Q: What does r²SCAN give for a neutral Sr vacancy in BaSrSi (space group Pnma) (24-atom cell, from the pure elements)?
A: The formation energy is 2.4 eV.

Task: estimate the r²SCAN+rVV10 result for Th(111)/rhombohedral LaAlO3(0001).
Answer: d_min (film–substrate) 2.25 Å and dipole-induced potential shift at the interface 1.12 eV

Q: What does r²SCAN+rVV10 give for NiSb(10-11)/rhombohedral MoS2(0001) (remark: this method failed a lab check: work of separation)?
A: The ideal work of separation (W_sep) is 1.03 J m⁻².

Task: estimate the r²SCAN + spin-orbit coupling result for electron carriers in Al5O3N3 (space group Pmm2).
Answer: S (600 K, doping 1e+18 cm⁻³) -550 μV/K, S (600 K, doping 1e+19 cm⁻³) -354 μV/K, S (600 K, doping 1e+20 cm⁻³) -173 μV/K and S (600 K, doping 1e+21 cm⁻³) -63 μV/K

Q: What does HSE06 give for Pb2CdSnTe4 (space group Cccm) (remark: doubtful: it includes the strain energy of another functional's geometry)?
A: The ΔE relative to the I4/mmm configuration is -11.03 meV per atom.

Task: estimate the r²SCAN+U shifted to the HSE06 gap result for Li4Mn3Fe3Sb2O16 (space group P1).
Answer: static refractive index n(0) 2.08, ε_inf 4.31, real refractive index (589 nm) 2.19, long-wavelength refractive-index anisotropy 0.072, birefringence Δn at 589 nm 0.083 and threshold energy for direct absorption of 1 per micrometer 2.50 eV

Task: estimate the r²SCAN+U+rVV10 result for CsMnI2Br (space group I4cm).
Answer: hole effective mass m_h* in the (001) plane 0.78 mₑ and c-axis hole mass m_h,c 19 mₑ

Task: estimate the AMSET without the carriers' screening of phonons (r²SCAN's bands fitted to HSE06's, with spin-orbit coupling) result for Se5S (space group C2/c) (temperature: 600, bands: hse06, carriers: electrons, doping: 19).
Answer: S (AMSET, n_e = 10¹⁹ cm⁻³, T = 600 K) -443 μV/K, maximum n-type power factor at 600 K (AMSET) 29.9 μW/(cm K²), (S²σ)_max along the best-performing axis (n-type, T = 600 K, AMSET) 76.6 μW/(cm K²), thermoelectric power factor (PF) anisotropy ratio, best/worst axis, with electron doping optimised for the best axis (AMSET, T = 600 K) 18.3 and maximum n-type thermoelectric figure of merit at 600 K for an assumed κ_L 1.13

Q: What does r²SCAN give for 121Sb Mössbauer spectroscopy of tantalum cobalt indium antimonide Ta2Co2InSb (space group I-42d)?
A: The Sb Mössbauer isomer shift with respect to InSb is 3.41 mm/s, the eQV_zz(Sb) is -0.65 mm/s, the principal EFG component V_zz at the Sb site is 1.49 ×10²¹ V/m² and the Sb quadrupolar asymmetry parameter η_Q is 0.00.

Q: What does PET-OMat-S (machine-learned potential) give for the hafnium titanium silicide HfTiSi (space group P4/nmm) (remark: without LO-TO splitting)?
A: The top zone-centre optical mode is 339 cm⁻¹.

Task: estimate the r²SCAN result for Sr3GeSe4 (space group Pmm2) (remark: signs depend on the cell's orientation).
Answer: second-order non-linear optical coefficient d31 -130 pm/V, second-order non-linear optical coefficient d33 -44.8 pm/V and second-order non-linear optical coefficient d32 -6.60 pm/V

Q: What does r²SCAN+U give for the thallium silver cerium bromide TlAg2CeBr6 (space group R3)?
A: The net magnetization is 0.036 T.

Task: estimate the r²SCAN result for the scandium nickel antimonide ScNi5Sb (space group P4/mmm).
Answer: DOS at the Fermi level (SOC included) 0.18 per eV per atom

Task: estimate the HSE06 + spin-orbit coupling result for hole transport in Be2TeS (space group I-42d).
Answer: S (600 K, doping 1e+18 cm⁻³) 605 μV/K, S (600 K, doping 1e+19 cm⁻³) 410 μV/K, S (600 K, doping 1e+20 cm⁻³) 234 μV/K and S (600 K, doping 1e+21 cm⁻³) 108 μV/K

Q: What does RS-DDH give for Pb2SnF8 (space group C2/m)?
A: The theoretical energy gap is 7.3 eV.

Task: estimate the mBEEF result for CS14 (space group R-3m) (pressurized to 1.5 GPa) (remark: doubtful).
Answer: electron effective mass 1.54 mₑ